First-principles data

r2SCAN+SOC gives negative charge carriers (e⁻) in Ba2LuSbO6 (Fm-3m, #225) a Seebeck coefficient at 600 K (doping 1e+18 per cm³) of -457 μV/K, a Seebeck coefficient at 600 K (doping 1e+19 per cm³) of -263 μV/K and a Seebeck coefficient at 600 K (doping 1e+20 per cm³) of -101 μV/K.

r2SCAN+SOC gives electrons in AgP3S6 (P2/c) a Seebeck coefficient at 600 K (doping 1e+18 per cm³) of -711 μV/K, a Seebeck coefficient at 600 K (doping 1e+19 per cm³) of -513 μV/K, a Seebeck coefficient at 600 K (doping 1e+20 per cm³) of -317 μV/K and a Seebeck coefficient at 600 K (doping 1e+21 per cm³) of -141 μV/K.

HSE06+SOC gives negative charge carriers (e⁻) in C6H8O4Zn (P-1, #2) a Seebeck coefficient at 600 K (doping 1e+18 per cm³) of -756 μV/K, a Seebeck coefficient at 600 K (doping 1e+19 per cm³) of -558 μV/K, a Seebeck coefficient at 600 K (doping 1e+20 per cm³) of -360 μV/K and a Seebeck coefficient at 600 K (doping 1e+21 per cm³) of -168 μV/K.

HSE06+SOC gives electrons in AgInGa4Te8 (C2) a Seebeck coefficient at 600 K (doping 1e+18 per cm³) of -427 μV/K, a Seebeck coefficient at 600 K (doping 1e+19 per cm³) of -240 μV/K and a Seebeck coefficient at 600 K (doping 1e+20 per cm³) of -96 μV/K.

r2SCAN+SOC predicts that holes in TeSe4 (Cc, #9) (remark: The undoped crystal's own electrons and holes change the coefficient by 10 μV/K or more up to 10¹⁸ per cm³ at 600 K and up to 10¹⁹ at 900 K, and the second set's often at heavier doping and lower temperature too. Those values hang on the gap, and on giving electrons and holes the same relaxation time. r2SCAN usually makes a gap too narrow. HSE06 gives these bands a gap of 1.09 eV) has a Seebeck coefficient at 600 K (doping 1e+18 per cm³) of 592 μV/K, a Seebeck coefficient at 600 K (doping 1e+19 per cm³) of 432 μV/K, a Seebeck coefficient at 600 K (doping 1e+20 per cm³) of 236 μV/K and a Seebeck coefficient at 600 K (doping 1e+21 per cm³) of 58 μV/K.

HSE06+SOC gives negative charge carriers (e⁻) in scheelite CaWO4 a Seebeck coefficient at 600 K (doping 1e+18 per cm³) of -760 μV/K, a Seebeck coefficient at 600 K (doping 1e+19 per cm³) of -562 μV/K, a Seebeck coefficient at 600 K (doping 1e+20 per cm³) of -365 μV/K and a Seebeck coefficient at 600 K (doping 1e+21 per cm³) of -181 μV/K.

HSE06+SOC predicts that negative charge carriers (e⁻) in beta-Sn2P2O7 has a Seebeck coefficient at 600 K (doping 1e+18 per cm³) of -566 μV/K, a Seebeck coefficient at 600 K (doping 1e+19 per cm³) of -369 μV/K, a Seebeck coefficient at 600 K (doping 1e+20 per cm³) of -180 μV/K and a Seebeck coefficient at 600 K (doping 1e+21 per cm³) of -20 μV/K.

HSE06+SOC predicts that holes in ScInS3 (Cmc2_1, #36) has a Seebeck coefficient at 600 K (doping 1e+18 per cm³) of 562 μV/K, a Seebeck coefficient at 600 K (doping 1e+19 per cm³) of 365 μV/K, a Seebeck coefficient at 600 K (doping 1e+20 per cm³) of 178 μV/K and a Seebeck coefficient at 600 K (doping 1e+21 per cm³) of 65 μV/K.